{"compound": "Sc3FeO", "space_group": "Pm-3m", "system": "-1.5% biaxial strain in the (111) plane", "method": "DFT (PBEsol)", "remark": "without LO-TO splitting", "highest zone-center phonon [cm-1]": 522}
{"compound": "NaLiTeF6", "space_group": "P42nm", "method": "HSE06 hybrid DFT", "calculated least direct gap [eV]": 5.40, "calculated band gap with spin-orbit coupling [eV]": 5.16, "calculated least direct gap with spin-orbit coupling [eV]": 5.17}
{"compound": "MoS2(0001) [P6_3/mmc] on CaF2(111) [Fm-3m]", "method": "r²SCAN+rVV10", "work of separation [J/m²]": 0.24, "shortest distance across [Å]": 3.02, "interface dipole [eV]": 0.14}
{"compound": "Ni3Cu4Au2", "space_group": "#12", "method": "r2SCAN meta-GGA", "calculated band gap [eV]": 0.0}
{"compound": "Ti5NbIn4", "space_group": "#123", "method": "r2SCAN meta-GGA", "states at the Fermi level [per eV per atom]": 0.59}
{"compound": "HgSnBi2(110) slab", "space_group": "#225", "system": "8.1 Å slab", "method": "DFT (PBEsol)", "work function [eV]": 4.0}
{"compound": "tetragonal BTO", "space_group": "#99", "method": "r²SCAN+rVV10 with independent particles and HSE06's gap, at 589 nm", "birefringence at 589 nm, if that lies below the direct gap": 0.063, "refractive index at 589 nm, if that lies below the direct gap": 2.33}
{"compound": "GaAl6As7", "space_group": "R3m", "method": "vdW-DF3-opt2", "hole mass (harmonic mean over directions) [m_e]": 0.232}
{"compound": "Sc6Al2O(311) slab", "space_group": "#225", "method": "r2SCAN meta-GGA", "surface energy [J/m2]": 1.5}
{"compound": "LaMg2PtGa", "space_group": "#107", "method": "r2SCAN meta-GGA", "reflectance (450 nm) [%]": 56, "reflectance (550 nm) [%]": 60, "reflectance (633 nm) [%]": 68, "reflectance (650 nm) [%]": 68}
{"compound": "BaPd2Al2", "space_group": "I4/mmm", "method": "r2SCAN meta-GGA", "unscreened plasma energy of free electrons [eV]": 5.28, "least unscreened plasma energy over polarisations [eV]": 3.40, "lowest plasmon [eV]": 10.38, "plasmonic quality −ε1/ε2 at 633 nm": 1.3, "sunlight absorbed by an opaque piece [%]": 29, "daylight through a 10 nm film [%]": 39}
{"compound": "C15 ZrCo2", "space_group": "#227", "method": "r2SCAN meta-GGA", "mean on site force constant (Zr) [N/m]": 122, "mean on site force constant (Co) [N/m]": 155}